Computed values

Calculations on Hf4Nb5H7 (space group I4mm) with r²SCAN yield a unit-cell volume (Z = 2) of 384.3 Å³.